Calculations on tetragonal PtPdMgSc in P4mm with DFT (r2SCAN) yield a volume of the unit cell of 67.12 Å³, a number of atoms in the cell of 4 and a volume per atom of 16.78 Å³.
Calculations on orthorhombic AlTiMg₂ in F222 with rev-vdW-DF2 (remark: doubtful: it relaxed to a cell whose proportions differ from the given one's by over 8%) yield a conventional cell volume of 297.5 Å³, a number of atoms in the cell of 16 and a volume per atom of 18.60 Å³.